DFT-PBEsol predicts that AlFe3Nb2 (P4/mmm) has a unit cell volume of 78.50 Å³, a number of formula units Z of 1 and a volume per atom of 13.08 Å³.
DFT-PBE gives Mn3Rb2S4 (Ibam) a unit cell volume (36 atoms) of 870.5 Å³.
DFT (r2SCAN) gives CrTi5N6 (C2/m) a unit cell volume (Z = 2) of 225.4 Å³.
rVV10 predicts that MgO4Sn2Zn (P4/nmm) has a unit cell volume of 248.9 Å³, a number of formula units Z of 2 and a volume per atom of 15.56 Å³.
AM05 gives CuInO2 (copper indium oxide) (I-42d) a unit cell volume of 223.3 Å³ and a number of formula units Z of 4.
DFT-PBEsol gives SSeZn2 (R3m) a unit cell volume (hexagonal axes) of 248.3 Å³ and a number of formula units Z of 3.
DFT-PBE predicts that CoNi3Ge2Si2 (Pm) has a unit cell volume (8 atoms) of 103.1 Å³.
r2SCAN+rVV10 gives Cu2O2Sr (I41/amd) a unit cell volume (Z = 4) of 287.0 Å³ and a volume per atom of 14.35 Å³.
DFT (r2SCAN) gives CsF6KRu (Cm) a unit cell volume (18 atoms) of 309.4 Å³.
DFT (r2SCAN) predicts that Ca2N2Ni (C2/m) has a unit cell volume of 300.7 Å³ and a number of formula units Z of 4.
DFT (r2SCAN) predicts that TiMnGa2 (P4/mmm) has a unit cell volume of 59.24 Å³ and a number of atoms in the cell of 4.
LDA+SOC gives AsIn2LiTe2 (I-4m2) a unit cell volume (Z = 2) of 355.4 Å³.
ωB97X gives RbYbSe2 (P63/mmc) a unit cell volume (8 atoms) of 240.3 Å³.
PET-OMat-S+D3(BJ) (machine-learned potential) predicts that GaIn3SSe3 (Pm) has a unit cell volume of 218.4 Å³ and a number of formula units Z of 1.
SevenNet-0 (machine-learned potential) gives Ga4N3P (P-43m) a unit cell volume of 112.8 Å³ and a number of atoms in the cell of 8.
r2SCAN+rVV10 predicts that Cl4I2K2Te (I4/m) has a unit cell volume (18 atoms) of 592.4 Å³.